First-principles data

Ba2Zn2AsPO [Cm] by DFT (r2SCAN) => binding energy Eb of the Frohlich hole polaron 43 meV, Fröhlich polaron binding energy Ep (electron) 33 meV
GaAl2As3 [Cc] by DFT (r2SCAN) => binding energy Eb of the Frohlich hole polaron 11 meV, Fröhlich polaron binding energy Ep (electron) 9 meV
alpha-phosphorus(V) nitride [C2/c] by DFT (r2SCAN) => binding energy Eb of the Frohlich hole polaron 181 meV, Fröhlich polaron binding energy Ep (electron) 197 meV
θ-aluminium oxide [C2/m] by DFT (r2SCAN) => binding energy Eb of the Frohlich hole polaron 480 meV, Fröhlich polaron binding energy Ep (electron) 159 meV